Computed values

monoclinic HfO2 (P21/c), F on O's site next to Sc on Hf's site | DFT-r2SCAN | lowest energy found at a separation of 3.57 Å relative to the nearest-neighbor pair (charge state 0): 0.32 eV | lowest energy found at a separation of 3.73 Å relative to the nearest-neighbor pair (charge state 0): 0.36 eV | lowest energy found at a separation of 3.92 Å relative to the nearest-neighbor pair (charge state 0): 0.34 eV | lowest energy found at a separation of 4.28 Å relative to the nearest-neighbor pair (charge state 0): 0.34 eV | lowest energy found at a separation of 4.52 Å relative to the nearest-neighbor pair (charge state 0): 0.33 eV | lowest energy found at a separation of 4.77 Å relative to the nearest-neighbor pair (charge state 0): 0.34 eV